We ran r2SCAN+rVV10 with HSE06 band edges on Va_K in RbKS (space group Pnma, orthorhombic) (remark: further charges may be stable) and found that its acceptor ionization energy (0/1−) is 0.96 eV and its transition level ε(0/1−) measured down from the CBM is 2.45 eV. We ran hybrid DFT (HSE06) on interstitial H in CdP2 (space group I4122) and found that its transition level ε(1+/0) measured from the VBM is 1.35 eV and its donor ionization energy (1+/0) is 0.02 eV. We ran hybrid DFT (HSE06) on holes trapped by the film itself in GeO₂ glass (mean of the individual site values) (remark: this method failed its lab check; a learned potential made the glass) and found that its transition level ε(2+/1+) measured from the VBM is 0.91 eV, its transition level ε(2+/1+) measured down from the CBM is 4.32 eV, its transition level ε(1+/0) measured from the VBM is 0.50 eV, its donor ionization energy (1+/0) is 4.72 eV, its transition level ε(2+/0) measured from the VBM is 0.70 eV and its transition level ε(2+/0) measured down from the CBM is 4.52 eV. When Va_La in La₃Mo₄O₁₆F (space group P1̄, triclinic) (Wyckoff 2i, at 0.11 0.16 0.24 in direct coordinates) is calculated with hybrid DFT (HSE06) (remark: further charges may be stable), the transition level ε(2+/1+) measured from the VBM is 0.94 eV, the transition level ε(2+/1+) measured down from the CBM is 4.15 eV, the transition level ε(1+/3−) measured from the VBM is 2.15 eV and the transition level ε(1+/3−) measured down from the CBM is 2.93 eV. When H_N in Si₂ON₂ (disilicon dinitride oxide) (space group Cmc2₁, orthorhombic) is calculated with hybrid DFT (HSE06), the transition level ε(2+/0) measured from the VBM is 1.96 eV, the transition level ε(2+/0) measured down from the CBM is 4.63 eV, the transition level ε(0/2−) measured from the VBM is 4.96 eV and the transition level ε(0/2−) measured down from the CBM is 1.62 eV. We ran r2SCAN with HSE06 band edges on F on O's site in La2Ta3O8S2 (space group Pnnm) (site 8h at 0.21 0.72 0.25) (remark: further charges may be stable) and found that its transition level ε(1+/0) measured from the VBM is 1.04 eV and its donor ionization energy (1+/0) is 0.76 eV. We ran hybrid DFT (HSE06) on a nearest-neighbor Y_Hf–Hᵢ pair in HfSiO₄ (hafnium orthosilicate) (space group I4₁/amd, tetragonal) and found that its transition level ε(1+/0) measured from the VBM is 0.03 eV, its donor ionization energy (1+/0) is 7.21 eV, its transition level ε(0/2−) measured from the VBM is 5.12 eV and its transition level ε(0/2−) measured down from the CBM is 2.12 eV. When O_F in orthorhombic yttrium trifluoride (Wyckoff site 4c, atomic coordinates 0.48, 0.25, 0.91) is calculated with DD-RSH-CAM, the transition level ε(1+/0) measured from the VBM is 4.58 eV, the donor ionization energy (1+/0) is 8.98 eV, the acceptor ionization energy (0/1−) is 7.01 eV and the transition level ε(0/1−) measured down from the CBM is 6.55 eV. When Nb_Ti in TiSn₂O₄ (space group P4₂/mbc, tetragonal) is calculated with r2SCAN with HSE06 band edges, the acceptor ionization energy (0/1−) is 1.62 eV. We ran hybrid DFT (HSE06) on F_O in C₁₈H₁₅CrNO₃ (space group P1̄, triclinic) (Wyckoff 2i, at 0.41 0.1 0.03 in direct coordinates) and found that its transition level ε(1+/0) measured from the VBM is 1.61 eV, its donor ionization energy (1+/0) is 2.37 eV, its acceptor ionization energy (0/1−) is 3.71 eV and its transition level ε(0/1−) measured down from the CBM is 0.27 eV. We ran r2SCAN+rVV10 with HSE06 band edges on Hᵢ in Mg₂In₂Se₅ (space group P3̄m1, trigonal) and found that its transition level ε(1+/1−) measured from the VBM is 1.26 eV and its transition level ε(1+/1−) measured down from the CBM is 0.19 eV. When N on Te's site in rhombohedral Sb2Te3 (space group R-3m) (site 6c at 0 0 0.21) is calculated with hybrid DFT (HSE06), the acceptor ionization energy (0/1−) is 0.00 eV and the transition level ε(0/1−) measured down from the CBM is 0.45 eV. When Va_O in pseudowollastonite-type barium germanate (site (0.22, 0.41, 0.39), multiplicity 8, Wyckoff letter f) is calculated with r2SCAN with HSE06 band edges (remark: further charges may be stable), the transition level ε(2+/1+) measured from the VBM is 1.13 eV, the transition level ε(2+/1+) measured down from the CBM is 4.29 eV, the transition level ε(1+/0) measured from the VBM is 2.03 eV and the donor ionization energy (1+/0) is 3.39 eV. We ran hybrid DFT (HSE06) on Sb on S's site in SbPS4 (space group P-1) (site 2i at 0.2 0.87 0.75) and found that its transition level ε(1+/0) measured from the VBM is 1.22 eV, its donor ionization energy (1+/0) is 1.53 eV, its acceptor ionization energy (0/1−) is 1.22 eV and its transition level ε(0/1−) measured down from the CBM is 1.53 eV. We ran DFT (r2SCAN) on a nearest-neighbor Va_Zn–Va_Zn pair in InGaZnO₄ (IGZO) (space group P2/m, monoclinic) (ordered alloy structure) (remark: v_Zn–v_Zn(-4) may not be converged; v_Zn–v_Zn can rearrange into a lower defect) and found that its transition level ε(3−/4−) measured from the VBM is 1.39 eV. When vanadium substituting for Cu in Cu₂Ga₂TeS₃ (space group C2, monoclinic) is calculated with r2SCAN with HSE06 band edges, the transition level ε(2+/1+) measured from the VBM is 0.27 eV, the transition level ε(2+/1+) measured down from the CBM is 1.50 eV, the transition level ε(1+/1−) measured from the VBM is 1.44 eV and the transition level ε(1+/1−) measured down from the CBM is 0.33 eV. When Va_La in LaYZn₂As₂O₂ (space group P4mm, tetragonal) is calculated with hybrid DFT (HSE06) (remark: further charges may be stable), the transition level ε(1+/3−) measured from the VBM is 0.24 eV and the transition level ε(1+/3−) measured down from the CBM is 1.34 eV. When Sr on Ag's site in AgCd2AlTe4 (space group I-42m) is calculated with hybrid DFT (HSE06), the transition level ε(1+/0) measured from the VBM is 1.81 eV and the donor ionization energy (1+/0) is 0.02 eV. We ran hybrid DFT (HSE06) on N_S in Ag₂MgGeS₄ (space group I4̄, tetragonal) and found that its acceptor ionization energy (0/1−) is 0.77 eV and its transition level ε(0/1−) measured down from the CBM is 1.65 eV. We ran DFT (r2SCAN) on a nearest-neighbor C_O–Hf_Si pair in low quartz (silicon dioxide) (remark: C_O–Hf_Si(+2) may not be converged; C_O–Hf_Si(+1) may not be converged; the host may rearrange around C_O–Hf_Si(+1); the host may rearrange around C_O–Hf_Si(+2)) and found that its transition level ε(2+/1+) measured from the VBM is 1.55 eV. We ran hybrid DFT (HSE06) on C_Sb in MgSnSb₂ (space group I4̄2d, tetragonal) and found that its acceptor ionization energy (0/1−) is 0.02 eV and its transition level ε(0/1−) measured down from the CBM is 1.00 eV. When Hᵢ in Bi₂ZnZrO₆ (space group R3, rhombohedral) is calculated with r2SCAN with HSE06 band edges, the transition level ε(1+/1−) measured from the VBM is 3.03 eV and the transition level ε(1+/1−) measured down from the CBM is 1.23 eV. When Li_Zn in ZnAlON (space group Pmc2₁, orthorhombic) is calculated with DD-RSH-CAM (remark: further charges may be stable), the acceptor ionization energy (0/1−) is 1.81 eV and the transition level ε(0/1−) measured down from the CBM is 2.65 eV. When Asᵢ in Sr₃Al₂As₄ (space group C2/c, monoclinic) is calculated with hybrid DFT (HSE06), the transition level ε(1+/0) measured from the VBM is 0.34 eV and the donor ionization energy (1+/0) is 1.43 eV. When Mo_In in bixbyite indium(III) oxide (space group Ia3̄, cubic) (on the 24d position, fractional coordinates 0.28, 0, 0.25) is calculated with r2SCAN with HSE06 band edges (remark: further charges may be stable), the transition level ε(3+/2+) measured from the VBM is 1.76 eV and the transition level ε(3+/2+) measured down from the CBM is 0.84 eV. We ran r2SCAN+rVV10 with HSE06 band edges on Va_Te in MgHgTe₂ (space group I4̄2d, tetragonal) and found that its transition level ε(2+/0) measured from the VBM is 0.67 eV and its transition level ε(2+/0) measured down from the CBM is 0.96 eV. We ran r2SCAN with HSE06 band edges on Zr_Y in Y₂(CN₂)₃ (yttrium carbodiimide) (space group C2/m, monoclinic) (remark: further charges may be stable) and found that its transition level ε(1+/0) measured from the VBM is 2.59 eV and its donor ionization energy (1+/0) is 0.98 eV. When C_N in alpha-triphosphorus pentanitride (space group C2/c, monoclinic) (site (0.14, 0.36, 0.9), multiplicity 8, Wyckoff letter f) is calculated with hybrid DFT (HSE06), the acceptor ionization energy (0/1−) is 1.49 eV and the transition level ε(0/1−) measured down from the CBM is 3.57 eV. When a nearest-neighbor Al_Hf–La_Zr pair in HfZrO₄ (HZO) (space group Pc, monoclinic) (ordered alloy structure) is calculated with hybrid DFT (HSE06) (remark: Al_Hf–La_Zr(0) can rearrange into a lower defect; the host may rearrange around Al_Hf–La_Zr(0); Al_Hf–La_Zr can rearrange into a lower defect), the transition level ε(0/2−) measured from the VBM is 1.54 eV and the transition level ε(0/2−) measured down from the CBM is 4.04 eV. When O vacancy in K-phase YSiO2N (space group C2/c) (site 8f at 0.14 0.15 0.2) is calculated with r2SCAN with HSE06 band edges (remark: further charges may be stable; By its imaginary polar vibration the perfect crystal would distort at 0 K, and these numbers are for the undistorted form), the transition level ε(2+/1+) measured from the VBM is 2.52 eV, the transition level ε(2+/1+) measured down from the CBM is 3.25 eV, the transition level ε(1+/0) measured from the VBM is 2.81 eV and the donor ionization energy (1+/0) is 2.96 eV. We ran hybrid DFT (HSE06) on I on Se's site in RhPSe (space group P213) (remark: further charges may be stable) and found that its transition level ε(1+/0) measured from the VBM is 1.83 eV and its donor ionization energy (1+/0) is 0.02 eV. When P_C in Ho₂Si₄CN₆ (space group P2₁/c, monoclinic) is calculated with r2SCAN with HSE06 band edges (remark: further charges may be stable; 4f levels left out), the transition level ε(1+/0) measured from the VBM is 3.80 eV and the donor ionization energy (1+/0) is 0.62 eV.